compound  symmetry  method  result
GeMn2Se4  Pnma  r²SCAN  per-atom electron population of the occupied Mn(3d) states 5.3; manganese 3d band centre (filled states only, valence band top at zero) -3.25 eV; per-atom electron population of the occupied Ge(4s) states 1.3; germanium 4s band centre (filled states only, valence band top at zero) -10.31 eV; per-atom electron population of the occupied Ge(4p) states 2.2; per-atom electron population of the occupied Se(4p) states 4.7
Ag7F2S2Se  Imm2  r²SCAN  per-atom electron population of the occupied F(2p) states 5.7; E_F-referenced center of mass of the occupied F 2p partial DOS -3.77 eV
GaPt9V2  P4/mmm  r²SCAN  per-atom electron population of the occupied Ga(4p) states 2.2; E_F-referenced center of mass of the occupied Ga 4p partial DOS -5.07 eV
C12H12BiBr3N2  P-1  r2SCAN+rVV10  per-atom electron population of the occupied Bi(6s) states 2.0; bismuth 6s band centre (filled states only, valence band top at zero) -9.02 eV; per-atom electron population of the occupied Bi(6p) states 1.7; bismuth 6p band centre (filled states only, valence band top at zero) -2.91 eV; per-atom electron population of the occupied Br(4p) states 5.5; bromine 4p band centre (filled states only, valence band top at zero) -1.25 eV
AuIn2Pd8  C2/m  r²SCAN  per-atom electron population of the occupied Pd(4d) states 9.4; E_F-referenced center of mass of the occupied Pd 4d partial DOS -2.44 eV; per-atom electron population of the occupied Au(5d) states 9.7; E_F-referenced center of mass of the occupied Au 5d partial DOS -4.05 eV; per-atom electron population of the occupied In(5s) states 1.0; E_F-referenced center of mass of the occupied In 5s partial DOS -6.40 eV
F6GaInSi  P3m1  r²SCAN  per-atom electron population of the occupied Ga(4p) states 0.5; gallium 4p band centre (filled states only, valence band top at zero) -3.75 eV; per-atom electron population of the occupied Si(3p) states 0.7; silicon 3p band centre (filled states only, valence band top at zero) -6.30 eV; per-atom electron population of the occupied F(2p) states 5.6; fluorine 2p band centre (filled states only, valence band top at zero) -4.21 eV
CrS3Sn  P2_1/m  r2SCAN+rVV10  per-atom electron population of the occupied Cr(3d) states 4.7; E_F-referenced center of mass of the occupied Cr 3d partial DOS -2.83 eV; per-atom electron population of the occupied Sn(5s) states 1.5; E_F-referenced center of mass of the occupied Sn 5s partial DOS -7.08 eV; per-atom electron population of the occupied Sn(5p) states 1.9; per-atom electron population of the occupied S(3p) states 4.6
BaIn5Pd3  Cmcm  r²SCAN  per-atom electron population of the occupied In(5p) states 2.1; E_F-referenced center of mass of the occupied In 5p partial DOS -3.06 eV